Calculated properties

According to r2SCAN, ZrRh5 (Cmmm) (remark: metallic, and in good metals electrons carry most of the heat) has a K/μ of 2.00, a speed of longitudinal sound waves of 5.94 km s⁻¹, a shear wave velocity of 3.25 km s⁻¹, an average sound velocity of 3.63 km s⁻¹, a θ_Debye of 440 K and a κph,min of 1.2 W/mK.
According to r2SCAN, orthorhombic calcium copper germanide Ca3Cu7Ge4 (Imm2, no. 44) has a cell volume per atom of 16.6 Å3/atom.
According to r2SCAN, La2CuAuAl6 (P4mm) has a ΔEf of -0.61 eV/atom.
At the r2SCAN level, tetragonal W-Co-Pt compound WCo2Pt (I-4m2, no. 119) shows an ε2 at 3 eV excluding the intraband (Drude) term of 32 and an ε2 at 5 eV excluding the intraband (Drude) term of 8.8.
At the r2SCAN level, triclinic Ta-Co-Rh compound Ta4CoRh5 (P-1, no. 2) shows a density of states at the Fermi energy of 0.75 per eV per atom.
At the r2SCAN+rVV10 level, orthorhombic Bi2TeO5(100) covered by tetragonal BaMoO4(001) shows a work of separation of 0.52 J/m2, a closest atomic contact across the interface of 2.73 Å and a dipole-induced potential shift at the interface of 0.26 eV.
At the r2SCAN level, Co2VAl (Fm-3m) shows an elastic stiffness C11 of 322 GPa, an elastic stiffness C12 of 148 GPa and an elastic stiffness C44 of 154 GPa.
At the r2SCAN with spin–orbit coupling level, electrons in YCuW2O8 (P-1) (remark: The undoped crystal's own electrons and holes change the coefficient by 10 μV/K or more up to 10¹⁸ per cm³ at 900 K, and the second set's often at heavier doping and lower temperature too. Those values hang on the gap, and on giving electrons and holes the same relaxation time. r2SCAN usually makes a gap too narrow. HSE06 gives these bands a gap of 2.35 eV) shows a S (600 K, doping 1e+18 cm⁻³) of -709 μV K⁻¹, a S (600 K, doping 1e+19 cm⁻³) of -511 μV K⁻¹, a S (600 K, doping 1e+20 cm⁻³) of -314 μV K⁻¹ and a S (600 K, doping 1e+21 cm⁻³) of -129 μV K⁻¹.
At the r2SCAN+rVV10 level, tetragonal magnesium tungsten oxide Mg3WO6 (I4/mmm, no. 139) shows a cell volume per atom of 10.5 Å3/atom.
According to HSE06 with spin-orbit coupling where it matters, over all directions, tetragonal AlTe2Br4 (I4/mmm, no. 139) (carriers: electrons) has a me* of 0.94 m₀.
At the r2SCAN with HSE06 band edges level, germanium-site antimony in monoclinic K2ZrGe2O7 (C2/c, no. 15) (remark: further charges may be stable) shows a ZPL (h⁺ capture at q = -1) of 3.64 eV, a lattice relaxation energy for hole capture by the -1 charge state of 1.32 eV, a mean phonon energy ħω for hole capture at q = -1 of 61 meV, a lower-bound estimate of the Huang–Rhys parameter S for hole trapping in charge state -1 of 21.5, a crossing-point barrier for nonradiative multiphonon hole capture by the center in charge state -1 of 1.03 eV and an emission peak energy for radiative hole capture in charge state -1 of 2.33 eV.
According to r2SCAN, tetragonal W-Mo-Cr compound W6MoCr (P4/mmm, no. 123) has a cell volume per atom of 15.4 Å3/atom.